{"compound": "NbNaS2", "space_group": "P-6m2", "method": "HSE03", "theoretical band gap [eV]": 0.84}
{"compound": "GdAt2Br", "space_group": "C2/m", "method": "r²SCAN+rVV10", "hole effective mass at 2° from [101] [m₀]": 0.49, "m*h,b [m₀]": 1.6, "hole effective mass at 4° from [10−1] [m₀]": 1.9}
{"compound": "Zn2RuSc2 (101) surface", "space_group": "I4/mmm", "system": "top layer Sc, then Zn", "method": "DFT-r2SCAN", "perpendicular relaxation of the outermost scandium atoms away from the slab's central plane [Å]": 0.00}
{"compound": "P4/mbm Hf3Si2(100) on I-42d CuAlS2(101)", "method": "r²SCAN+rVV10", "minimum distance across the interface d_min [Å]": 2.31, "dipole potential step across the interface [eV]": -0.98}
{"compound": "NiNa2O2", "space_group": "R-3m", "method": "DFT-r2SCAN", "unit-cell parameter a [Å]": 3.103, "unit-cell parameter c [Å]": 25.80, "density [g/cm^3]": 3.166, "average nearest-neighbor distance [Å]": 2.124}
{"compound": "β-gallia-type Al2O3(100)/Ir(111) interface", "method": "r²SCAN+rVV10", "equilibrium interface separation deq [Å]": 2.55}
{"compound": "SrCaPdAg", "space_group": "F-43m", "method": "DFT-r2SCAN", "interband contribution to ε2 at 3 eV": 6.1, "interband contribution to ε2 at 5 eV": 2.9}
{"compound": "InP4N7", "space_group": "Pmn21", "method": "DFT-r2SCAN", "rms vibrational amplitude of In in the a direction at 298 K [Å]": 0.102, "rms displacement of In along the b axis at 298 K [Å]": 0.148, "In c-axis RMS displacement at 298 K [Å]": 0.127, "rms vibrational amplitude of P in the a direction at 298 K [Å]": 0.054, "rms displacement of P along the b axis at 298 K [Å]": 0.055, "P c-axis RMS displacement at 298 K [Å]": 0.053}
{"compound": "CoIrPt14", "space_group": "Amm2", "method": "DFT-r2SCAN", "DOS at the Fermi level (SOC included) [per eV per atom]": 1.36, "atomisation energy per atom including spin-orbit effects [eV atom⁻¹]": 5.17}
{"compound": "Ba2SiSe5", "space_group": "Cm", "method": "r²SCAN and r²SCAN+rVV10", "remark": "signs depend on the cell's orientation", "EO coefficient r33 [pm/V]": -9.80, "EO coefficient r11 [pm/V]": 4.81, "EO coefficient r21 [pm/V]": 4.00, "EO coefficient r62 [pm/V]": 3.85, "EO coefficient r13 [pm/V]": 2.47, "EO coefficient r42 [pm/V]": -2.06}
{"compound": "WNbTa2S6", "space_group": "R3", "method": "TM", "formation energy from the elements [eV atom⁻¹]": -0.86}
{"compound": "HgCu2SiTe3Se (11-1) surface", "space_group": "Cm", "system": "top layer a half-occupied layer of Hg, then Te, from the bulk band edges", "method": "r²SCAN+rVV10", "surface electron affinity χ [eV]": 4.30}